First-principles data

When SiSeS in P21/c, #14 is calculated with HSE06+D3, the magnetic moment is 0.0 μ_B/atom.
We ran r²SCAN on Fe2CuAl3 in P4/mmm, #123 and found that its magnetic moment is 0.0 μ_B/atom.
When NiRh6Ga5 in Immm, #71 is calculated with r²SCAN, the magnetic moment is 0.0 μ_B/atom.
We ran DFT-LDA on half-Heusler MnPtSn in F-43m and found that its magnetic moment is 1.2 μ_B/atom. In experiments on it, the saturation moment per atom is 1.17 μB (ground state).